formula; space group; system; lab value; functional; remark; result
tetragonal ordered AlAs0.8Sb0.2; I-4, no. 82; -; -; PBEsol+D3; -; calculated bandgap 1.31 eV
monoclinic Rb3KTl2F6 (rubidium potassium thallium fluoride); C2/m, no. 12; -; -; r²SCAN + spin-orbit coupling; -; "valence-band spin splitting 0.00 meV; k-linear spin-splitting coefficient of the valence band 0.00 eV Å; spin splitting of the conduction band 0.00 meV; conduction-band spin-splitting coefficient α 0.00 eV Å"
rhombohedral Zn2BiSbO6; R-3, no. 148; -; -; SCAN+rVV10; -; direction-averaged hole mass mh (harmonic mean) 1.214 m₀
rhombohedral Bi3InS6 (bismuth indium sulfide); R3m, no. 160; -; -; HSE06 + spin-orbit coupling; -; "Seebeck tensor component Saa at 600 K without doping -476 μV K⁻¹; Seebeck tensor component Saa at 900 K without doping -350 μV K⁻¹"
tetragonal Mg-Cu-Al compound MgCu4Al8; I4/mmm, no. 139; -; -; r2SCAN meta-GGA; -; "perceptual lightness L* 90; color coordinate a* -1; b* (CIELAB color) -3; C*ab 3"
Na2Ti6O13; C2/m; -; -; r2SCAN meta-GGA; -; "average QTAIM charge of Na 0.91 e; average QTAIM charge of Ti 2.33 e; average QTAIM charge of O -1.21 e"
tetragonal Mn-Ti-Sn compound Mn2TiSn; P4/mmm, no. 123; -; -; r2SCAN meta-GGA; -; formation energy -0.19 eV/atom
orthorhombic Sr2ZnP2 (strontium zinc phosphide); Cmc2_1, no. 36; hole-type charge carriers; -; HSE06 + spin-orbit coupling; -; "maximum PF/τ at 300 K 5.8 ×10¹⁰ W/(m K² s); maximum PF/τ at 600 K 19 ×10¹⁰ W/(m K² s); maximum PF/τ at 900 K 32 ×10¹⁰ W/(m K² s)"
Cu(O2)F2; C2/m; -; -; r²SCAN+rVV10; -; "magnitude of CQ(O) 8.83 MHz; maximum oxygen nuclear quadrupole resonance (NQR) frequency 2.65 MHz; EFG tensor eigenvalue Vzz for F -7.98 ×10²¹ V/m²"
monoclinic Eu3Gd(PO4)4; Cm, no. 8; -; -; r2SCAN meta-GGA; -; "effective density of states at the valence band edge at 300 K 7.6e+20 per cm³; spacing between the uppermost valence band and the next one of like spin 0.01 eV; E_VBM − E_VBM(opposite spin) 0.21 eV"
chalcopyrite cadmium tin diphosphide; -; -; thermal conductivity = 14 W/(m K) (chalcopyrite, 300 K); r²SCAN+rVV10; -; "κph,a (300 K, r2SCAN BTE) 16.73 W m⁻¹ K⁻¹; r2SCAN lattice thermal conductivity κL in the b direction at 300 K from the phonon Boltzmann equation 16.73 W m⁻¹ K⁻¹; c-axis κ_lat at 300 K from first-principles Boltzmann transport (r²SCAN) 17.03 W m⁻¹ K⁻¹; phonon mean free path at 50% cumulative lattice thermal conductivity at 300 K (BTE, r2SCAN) 327.5 nm; Tr(κL)/3 of the isotopically pure material at 300 K (BTE, r2SCAN functional) 17.60 W m⁻¹ K⁻¹; four-phonon (4ph) share of scattering among the phonons responsible for heat transport at 300 K from the Peierls–Boltzmann equation in r2SCAN 18.0 %"
monoclinic KLiMoCl6 (potassium lithium molybdenum chloride); Cc, no. 9; -; -; r²SCAN+U+rVV10 shifted to the HSE06 gap; -; "refractive index extrapolated to infinite wavelength 1.87; optical dielectric constant 3.51; refractive index at 589 nm 1.92; birefringence Δn at long wavelengths 0.057; Δn at 589 nm 0.083; direct absorption edge (α = 1 μm⁻¹) 1.65 eV"
C10H8N2O4; P21; -; -; r²SCAN+rVV10; -; "m* of holes at 9° from the a-axis 8.7 m₀; hole effective mass along b 11 m₀; hole effective mass at 9° from the c* axis 25 m₀"
rhombohedral TlTaF6 (thallium tantalum fluoride); R-3m, no. 166; (11-20) face, 3.9 Å film; -; r2SCAN meta-GGA; doubtful: it includes the strain energy of another functional's geometry; surface energy per unit area 0.11 J m-2
tetragonal Co2NiZnC (cobalt nickel zinc carbide); P4/mmm, no. 123; -; -; r2SCAN meta-GGA; -; ρλ figure of merit along the worst transport axis 124 ×10⁻¹⁶ Ω m²
rhombohedral ordered Cs1.5Li1.5As; R-3m, no. 166; S incorporated on the As sublattice (S(As)), 1 in 8; -; SevenNet-l3i5 (machine-learned potential); -; ΔE_sub -1.82 eV